DFT results

| Crystal | Symmetry | Method | Result |
|---|---|---|---|
| Y3Co2Ni | P4/mmm | r2SCAN | electric field gradient Vzz at Co 0.71 ×10²¹ V/m²; EFG asymmetry (Co) 0.00; Co quadrupolar coupling magnitude 7.17 MHz; highest nuclear quadrupole resonance frequency of cobalt 1.54 MHz |
| rhombohedral Y₂NiCoO₆ (yttrium nickel cobalt oxide) | #148 | r²SCAN+U | electric field gradient Vzz at Y 10.7 ×10²¹ V/m²; EFG asymmetry (Y) 0.00; electric field gradient Vzz at Ni 0.104 ×10²¹ V/m²; EFG asymmetry (Ni) 0.01; Ni quadrupolar coupling magnitude 0.406 MHz; highest nuclear quadrupole resonance frequency of nickel 0.203 MHz |
| monoclinic LiBeInBr₄ (lithium beryllium indium bromide) | #11 | r²SCAN+rVV10 | electric field gradient Vzz at Li -0.097 ×10²¹ V/m²; EFG asymmetry (Li) 0.18; Li quadrupolar coupling magnitude 0.094 MHz; highest nuclear quadrupole resonance frequency of lithium 0.047 MHz; electric field gradient Vzz at Be 0.061 ×10²¹ V/m²; EFG asymmetry (Be) 0.98 |
| rhombohedral KBH₄ (potassium borohydride) | #166 | r2SCAN | electric field gradient Vzz at B 0.021 ×10²¹ V/m²; EFG asymmetry (B) 0.00; B quadrupolar coupling magnitude 0.021 MHz; highest nuclear quadrupole resonance frequency of boron 0.010 MHz |
| monoclinic NiLa₂GeO₆ | #14 | r²SCAN+U | electric field gradient Vzz at La -10.8 ×10²¹ V/m²; EFG asymmetry (La) 0.16; La quadrupolar coupling magnitude 54.0 MHz; highest nuclear quadrupole resonance frequency of lanthanum 11.6 MHz; electric field gradient Vzz at Ni -0.124 ×10²¹ V/m²; EFG asymmetry (Ni) 1 |
| Fr2AmF6 | P-3m1 | r2SCAN | electric field gradient Vzz at Fr -8.17 ×10²¹ V/m²; EFG asymmetry (Fr) 0.07; electric field gradient Vzz at F 5.29 ×10²¹ V/m²; EFG asymmetry (F) 0.11 |
| tetragonal Ir-In-Sn compound Ir₅In₂Sn₅ | #107 | r2SCAN | electric field gradient Vzz at In 3.28 ×10²¹ V/m²; EFG asymmetry (In) 0.21; In quadrupolar coupling magnitude 61.3 MHz; highest nuclear quadrupole resonance frequency of indium 10.2 MHz |
| orthorhombic TaNbB (tantalum niobium boride) | #63 | r2SCAN | electric field gradient Vzz at Ta -5.19 ×10²¹ V/m²; EFG asymmetry (Ta) 0.16; Ta quadrupolar coupling magnitude 398 MHz; highest nuclear quadrupole resonance frequency of tantalum 85.1 MHz; electric field gradient Vzz at Nb 2.85 ×10²¹ V/m²; EFG asymmetry (Nb) 0.01 |
| orthorhombic CoTa₂S₅ (cobalt tantalum sulfide) | #63 | r²SCAN+rVV10 | electric field gradient Vzz at Co 7.43 ×10²¹ V/m²; EFG asymmetry (Co) 0.07; Co quadrupolar coupling magnitude 75.4 MHz; highest nuclear quadrupole resonance frequency of cobalt 16.2 MHz; electric field gradient Vzz at Ta 8.99 ×10²¹ V/m²; EFG asymmetry (Ta) 0.73 |
| ScW2Mn9 | C2 | r2SCAN | electric field gradient Vzz at Sc 1.61 ×10²¹ V/m²; EFG asymmetry (Sc) 0.22; Sc quadrupolar coupling magnitude 8.54 MHz; highest nuclear quadrupole resonance frequency of scandium 1.82 MHz; electric field gradient Vzz at W 7.98 ×10²¹ V/m²; EFG asymmetry (W) 0.55 |
| Tl2CaCdF6 | P4/mmm | r2SCAN | electric field gradient Vzz at Cd -2.13 ×10²¹ V/m²; EFG asymmetry (Cd) 0.00 |
| Ca2CrN3 | C2/c | r2SCAN | electric field gradient Vzz at Cr 3.89 ×10²¹ V/m²; EFG asymmetry (Cr) 0.36; Cr quadrupolar coupling magnitude 14.1 MHz; highest nuclear quadrupole resonance frequency of chromium 7.21 MHz |
| triclinic Mg₂HfVO₆ (magnesium hafnium vanadium oxide) | #1 | r²SCAN+U | electric field gradient Vzz at Hf 15.6 ×10²¹ V/m²; EFG asymmetry (Hf) 0.26; Hf quadrupolar coupling magnitude 1270 MHz; highest nuclear quadrupole resonance frequency of hafnium 270 MHz; electric field gradient Vzz at V 7.93 ×10²¹ V/m²; EFG asymmetry (V) 0.09 |
| rhombohedral La-Ir-Al compound LaIrAl₂ | #166 | r2SCAN | electric field gradient Vzz at La -3.21 ×10²¹ V/m²; EFG asymmetry (La) 0.00; La quadrupolar coupling magnitude 16.0 MHz; highest nuclear quadrupole resonance frequency of lanthanum 3.42 MHz; electric field gradient Vzz at Al 3.05 ×10²¹ V/m²; EFG asymmetry (Al) 0.00 |
| SrPt2Ge | Pnma | r2SCAN | electric field gradient Vzz at Sr 3.78 ×10²¹ V/m²; EFG asymmetry (Sr) 0.84; Sr quadrupolar coupling magnitude 27.8 MHz; highest nuclear quadrupole resonance frequency of strontium 4.37 MHz; electric field gradient Vzz at Ge 6.55 ×10²¹ V/m² |
| CuAl2 | Pnma | r2SCAN | electric field gradient Vzz at Cu -1.73 ×10²¹ V/m²; EFG asymmetry (Cu) 0.89; Cu quadrupolar coupling magnitude 9.19 MHz; highest nuclear quadrupole resonance frequency of copper 5.17 MHz |
| orthorhombic AlHS | #58 | r²SCAN+rVV10 | electric field gradient Vzz at Al -4.61 ×10²¹ V/m²; EFG asymmetry (Al) 0.11; Al quadrupolar coupling magnitude 16.3 MHz; highest nuclear quadrupole resonance frequency of aluminum 4.89 MHz; electric field gradient Vzz at H 1.04 ×10²¹ V/m²; EFG asymmetry (H) 0.04 |
| orthorhombic CaCu₂P₄ (calcium copper phosphide) | #70 | r2SCAN | electric field gradient Vzz at Ca 2.96 ×10²¹ V/m²; EFG asymmetry (Ca) 0.56; Ca quadrupolar coupling magnitude 2.92 MHz; highest nuclear quadrupole resonance frequency of calcium 0.605 MHz; electric field gradient Vzz at Cu 1.87 ×10²¹ V/m²; EFG asymmetry (Cu) 0.75 |
| Ba2Pd3PtAs4 | P-4m2 | r2SCAN | electric field gradient Vzz at Ba -1.52 ×10²¹ V/m²; EFG asymmetry (Ba) 0.78; Ba quadrupolar coupling magnitude 8.68 MHz; highest nuclear quadrupole resonance frequency of barium 4.75 MHz |
| monoclinic Mg-Rh-Ga compound Mg₃RhGa₃ | #12 | r2SCAN | electric field gradient Vzz at Rh -5.74 ×10²¹ V/m²; EFG asymmetry (Rh) 0.49 |
| Li2PbSnCl6 | R3 | r²SCAN+rVV10 | electric field gradient Vzz at Pb -7.10 ×10²¹ V/m²; EFG asymmetry (Pb) 0.00; electric field gradient Vzz at Sn -6.62 ×10²¹ V/m²; EFG asymmetry (Sn) 0.00 |
| tetragonal K₂BaRhO₄ (potassium barium rhodium oxide) | #119 | r2SCAN | electric field gradient Vzz at O -6.23 ×10²¹ V/m²; EFG asymmetry (O) 0.14; O quadrupolar coupling magnitude 3.86 MHz; highest nuclear quadrupole resonance frequency of oxygen 1.15 MHz |
| triclinic SrCaZr₈P₁₂O₄₈ | #2 | r2SCAN | electric field gradient Vzz at Sr -11.9 ×10²¹ V/m²; EFG asymmetry (Sr) 0.07; Sr quadrupolar coupling magnitude 88.1 MHz; highest nuclear quadrupole resonance frequency of strontium 14.7 MHz; electric field gradient Vzz at Ca -4.59 ×10²¹ V/m²; EFG asymmetry (Ca) 0.11 |
| monoclinic C₇H₁₁Cl₄N₂Sb | #15 | r²SCAN+rVV10 | electric field gradient Vzz at Sb -10.1 ×10²¹ V/m²; EFG asymmetry (Sb) 0.02; Sb quadrupolar coupling magnitude 132 MHz; highest nuclear quadrupole resonance frequency of antimony 39.7 MHz |
| Bi3As | R3m | r²SCAN+rVV10 | electric field gradient Vzz at As -5.11 ×10²¹ V/m²; EFG asymmetry (As) 0.00; As quadrupolar coupling magnitude 38.4 MHz; highest nuclear quadrupole resonance frequency of arsenic 19.2 MHz |
| trigonal Ba₃MnRu₂O₉ (barium manganese ruthenium oxide) | #164 | r²SCAN+U | electric field gradient Vzz at Mn -0.33 ×10²¹ V/m²; EFG asymmetry (Mn) 0.00; Mn quadrupolar coupling magnitude 2.60 MHz; highest nuclear quadrupole resonance frequency of manganese 0.779 MHz; electric field gradient Vzz at Ru -0.57 ×10²¹ V/m²; EFG asymmetry (Ru) 0.00 |
| Ca2Ni | C2/m | r²SCAN+rVV10 | electric field gradient Vzz at Ni -1.14 ×10²¹ V/m²; EFG asymmetry (Ni) 0.04; Ni quadrupolar coupling magnitude 4.46 MHz; highest nuclear quadrupole resonance frequency of nickel 2.23 MHz |
| monoclinic Ag₃MgF₆ (silver magnesium fluoride) | #14 | r2SCAN | electric field gradient Vzz at Mg -1.07 ×10²¹ V/m²; EFG asymmetry (Mg) 0.04; Mg quadrupolar coupling magnitude 5.14 MHz; highest nuclear quadrupole resonance frequency of magnesium 1.54 MHz |
| triclinic GaCuBrCl₃ | #1 | r²SCAN+rVV10 | electric field gradient Vzz at Cu -0.86 ×10²¹ V/m²; EFG asymmetry (Cu) 0.85; Cu quadrupolar coupling magnitude 4.59 MHz; highest nuclear quadrupole resonance frequency of copper 2.55 MHz; electric field gradient Vzz at Ga -0.21 ×10²¹ V/m²; EFG asymmetry (Ga) 0.87 |
| orthorhombic AlAgP₂S₆ | #43 | r2SCAN | electric field gradient Vzz at P -0.80 ×10²¹ V/m²; EFG asymmetry (P) 0.60 |
| monoclinic C₁₂H₁₂N₂O₂S₂ | #14 | r²SCAN+rVV10 | electric field gradient Vzz at O 25.5 ×10²¹ V/m²; EFG asymmetry (O) 0.43; O quadrupolar coupling magnitude 15.8 MHz; highest nuclear quadrupole resonance frequency of oxygen 4.58 MHz; electric field gradient Vzz at N 3.66 ×10²¹ V/m²; EFG asymmetry (N) 0.60 |
| TiMoGaC | P63mc | r2SCAN | electric field gradient Vzz at Ti 2.51 ×10²¹ V/m²; EFG asymmetry (Ti) 0.00; Ti quadrupolar coupling magnitude 15.0 MHz; highest nuclear quadrupole resonance frequency of titanium 3.22 MHz; electric field gradient Vzz at Mo -0.62 ×10²¹ V/m²; EFG asymmetry (Mo) 0.00 |